First-principles data

In7GeIrO8 (F-43m) by r2SCAN with spin–orbit coupling (remark: The undoped crystal's own electrons and holes change the coefficient by 10 μV/K or more up to 10¹⁸ per cm³ at 600 K and up to 10²⁰ at 900 K, and the second set's often at heavier doping and lower temperature too. Those values, of which some even have their sign reversed, hang on the gap, and on giving electrons and holes the same relaxation time. r2SCAN usually makes a gap too narrow. HSE06 gives these bands a gap of 1.29 eV; The holes are so heavy that they may hop rather than move in bands, which the calculation assumes) → undoped Seebeck coefficient with scattering by density of states (600 K) -464 μV/K, undoped Seebeck coefficient with scattering by density of states (900 K) -280 μV/K
Ba<sub>3</sub>Y (Fm-3m) by GGA-PBEsol → volume 47 Å³/atom
Ti3BBi (Cmcm) by r²SCAN → mean Bader charge (Ti) 1.20 e, mean Bader charge (B) -2.16 e, mean Bader charge (Bi) -1.44 e
V<sub>3</sub>O<sub>5</sub>F (Amm2) by HSE → sizes of the largest moments within atomic spheres (V) 1.53 μB